DFT-PBEsol gives Hf3NiPt2InSnSb [Imm2] a unit cell volume of 363.2 Å³ and a number of atoms in the cell of 18. OFR2 gives CdLaZnIn2 [I-4m2] a unit cell volume (Z = 2) of 240.3 Å³. r²SCAN+rVV10 predicts that Ga5P3Se3 [Pmm2] has a unit cell volume of 242.8 Å³, a number of atoms in the cell of 11 and a volume per atom of 22.07 Å³. DFT-PBEsol predicts that ThOs2Si2 [I4/mmm] has a unit cell volume of 170.8 Å³ and a number of formula units Z of 2. DFT-r2SCAN gives Be4AlC2N [P-3m1] a unit cell volume of 60.72 Å³ and a number of atoms in the cell of 8. DFT-r2SCAN predicts that YFeNi4 [F-43m] has a unit cell volume (24 atoms) of 320.1 Å³ and a volume per atom of 13.34 Å³. r²SCAN+U+rVV10 predicts that Li2Mn3I8 [R-3m] has a unit cell volume (hexagonal axes) of 1315 Å³, a number of atoms in the cell of 39 and a volume per atom of 33.73 Å³. DFT-r2SCAN gives KBa2ScTe4 [Cmmm] a unit cell volume (Z = 2) of 625.8 Å³. DFT-r2SCAN predicts that EuBi2O4I [P4/mmm] has a unit cell volume (8 atoms) of 151.0 Å³ and a volume per atom of 18.88 Å³. DFT-r2SCAN gives YCuTe2 [P3m1] a unit cell volume of 112.8 Å³, a number of formula units Z of 1 and a volume per atom of 28.21 Å³. rigid-ion Morse (force field) predicts that SnTiO4 [Cc] (remark: doubtful) has a unit cell volume of 624.5 Å³ and a number of atoms in the cell of 24. r²SCAN+rVV10 gives MgAl2Se4 [P-3m1] a unit cell volume of 167.7 Å³ and a number of formula units Z of 1. DFT-PBE predicts that PtNi3Si4 [Pm] has a unit cell volume (8 atoms) of 104.3 Å³ and a volume per atom of 13.04 Å³. DFT-PBEsol predicts that Rb3RhH6 [Fm-3m] has a unit cell volume (Z = 4) of 639.9 Å³. r²SCAN+rVV10 gives MgMo4B4 [P-4m2] a unit cell volume (Z = 1) of 100.2 Å³ and a volume per atom of 11.13 Å³. DFT-PBE gives rock-salt HfN a unit cell volume (8 atoms) of 94.13 Å³. MACE-MPA-0 (machine-learned potential) predicts that CdPb7Te8 [R3m] has a unit cell volume (hexagonal axes, 48 atoms) of 2196 Å³. DFT-PBE gives PbTiO3 [R3m] a unit cell volume (hexagonal axes, Z = 3) of 194.0 Å³ and a volume per atom of 12.93 Å³. MACE-MPA-0 (machine-learned potential) predicts that Hf2N [P42/mnm] has a unit cell volume (Z = 2) of 93.02 Å³ and a volume per atom of 15.50 Å³. DFT-r2SCAN gives Cs2CuCl2F4 [I4/mmm] a unit cell volume of 374.0 Å³, a number of formula units Z of 2 and a volume per atom of 20.78 Å³. DFT-r2SCAN predicts that V4SbS8 [F-43m] has a unit cell volume (52 atoms) of 1028 Å³. DFT-r2SCAN predicts that Na7NbSiS8 [P-4] has a unit cell volume of 394.9 Å³ and a number of formula units Z of 1. DFT-r2SCAN predicts that VReO6 [R3] has a unit cell volume (hexagonal axes) of 292.3 Å³, a number of formula units Z of 3 and a volume per atom of 12.18 Å³. DFT (LDA) gives TePI [P3m1] a unit cell volume of 85.19 Å³ and a number of formula units Z of 1.